First-principles data

With DFT-PBEsol, we obtain for Pb<sub>5</sub>Se<sub>7</sub>Sn<sub>2</sub> in C2/m a minimum nearest-neighbour distance of 2.971 Å.